With r2SCAN, we obtain for NbSn2 (Fddd, #70) a conventional cell volume (48 atoms) of 1081 Å³.
Calculations on SnPbSi2O8 (Imm2, #44) with r2SCAN yield a unit-cell volume (24 atoms) of 250.3 Å³ and a volume per atom of 10.43 Å³.